Sr3Sc4O9 (R3, No. 146)
functional: r²SCAN
unit-cell parameter a: 5.671 angstrom
lattice parameter c: 23.61 angstrom